First-principles data

Calculations on orthorhombic HfO<sub>2</sub> (hafnium oxide) [No. 29] with HSE06 yield a net magnetic moment of 0.00 μB/formula unit. With r2SCAN, we obtain for tetragonal FeGa<sub>2</sub> [No. 123] a net magnetic moment of 2.38 μB per formula unit. With r2SCAN, we obtain for Pd4S [P-421c] a total spin moment per formula unit of 0.00 μB. With r2SCAN+rVV10, we obtain for monoclinic InGaS<sub>2</sub> [No. 11] a total spin moment of 0.00 μB per formula unit. With r2SCAN, we obtain for SnN2 [Pa-3] a net magnetic moment of 0.00 μB/formula unit. Calculations on NaLiZnSe2 [P3m1] with r2SCAN yield a net moment of 0.00 μB/formula unit. Calculations on RhIrCu2 [R3m] with r2SCAN yield a total magnetization per formula unit of 0.00 μB. Calculations on chalcopyrite CuBSe<sub>2</sub> [No. 122] with PBEsol yield a net magnetic moment of 0.00 μB/formula unit. Calculations on rhombohedral HgSiF<sub>6</sub> (mercury(II) hexafluorosilicate) [No. 148] with r2SCAN+rVV10 yield a total magnetization per formula unit of 0.00 μB. With r2SCAN, we obtain for orthorhombic SrGa<sub>2</sub>Ge<sub>4</sub> [No. 36] a magnetic moment of 0.00 μB per formula unit. With HSEsol, we obtain for perovskite SrBiO<sub>3</sub> a magnetic moment of 0.00 μB/formula unit. With r2SCAN, we obtain for hexagonal TaV<sub>6</sub>Sn<sub>2</sub>Ge<sub>4</sub> [No. 191] a total spin moment of 0.00 μB/formula unit. With HSE06, we obtain for AlB2-type chromium diboride (remark: other calculations of this phase find no net moment) a magnetic moment of 2.13 μB/formula unit. With PBE, we obtain for cubic U<sub>4</sub>Ru<sub>7</sub>As<sub>6</sub> [No. 229] a total magnetic moment of 0.00 μB per formula unit. With r2SCAN, we obtain for monoclinic W<sub>2</sub>FeSn [No. 10] (remark: the magnetic order is undecided) a total magnetization per formula unit of 2.4 μB. With HISS, we obtain for monoclinic MnAg<sub>8</sub>Cu<sub>2</sub> [No. 12] (remark: another spin order may be lower) a total magnetization per formula unit of 4.61 μB. With r2SCAN, we obtain for trigonal BaMnTeO<sub>6</sub> [No. 149] a net magnetic moment of 0.00 μB/formula unit. With r2SCAN, we obtain for Y2ON [R-3m] a net moment per formula unit of 0.00 μB. With r2SCAN, we obtain for TiIn2C [Pmmn] a total spin moment per formula unit of 0.00 μB. With r2SCAN+U, we obtain for monoclinic Na<sub>7</sub>Fe<sub>2</sub>O<sub>2</sub>Cl<sub>9</sub> [No. 12] a total spin moment of 0.00 μB per formula unit. With r2SCAN, we obtain for BaAs3 [C2/m] a magnetic moment per formula unit of 0.00 μB. Calculations on marcasite-type nickel diselenide [No. 58] with r2SCAN yield a total magnetic moment per formula unit of 0.00 μB. With BEEF-vdW, we obtain for tetragonal Mn<sub>7</sub>CuN<sub>2</sub> [No. 123] (remark: doubtful; another spin order may be lower) a total magnetic moment per formula unit of 5.85 μB. Calculations on rhombohedral EuNb<sub>3</sub>W<sub>3</sub>Sn<sub>5</sub> [No. 166] with PBE+U (remark: another spin order may be lower) yield a magnetic moment of 7.01 μB/formula unit. With r2SCAN+rVV10, we obtain for monoclinic Cd<sub>2</sub>Be<sub>2</sub>TeSe<sub>3</sub> [No. 5] a magnetic moment of 0.00 μB per formula unit. Calculations on orthorhombic CuHg<sub>2</sub>InS<sub>4</sub> [No. 31] with r2SCAN yield a net magnetic moment of 0.00 μB/formula unit. Calculations on trigonal Sc<sub>6</sub>Hf<sub>3</sub>C<sub>8</sub> [No. 162] with r2SCAN yield a total spin moment of 0.00 μB per formula unit. With HSE12, we obtain for cubic Mn<sub>2</sub>FeIn [No. 216] (remark: not the ground state) a total spin moment of 11.77 μB/formula unit. With r2SCAN, we obtain for CaPtSb2 [P4/nmm] a total spin moment per formula unit of 0.00 μB. Calculations on Mn4Pd8MgGaBi2 [C2/m] with r2SCAN (remark: another spin order may be lower) yield a total spin moment of 18.18 μB per formula unit. With r2SCAN, we obtain for AgHg2AlTe4 [I-42m] a total magnetic moment of 0.00 μB per formula unit. With rVV10, we obtain for tetragonal LaCoGe [No. 129] a total spin moment of 0.45 μB per formula unit.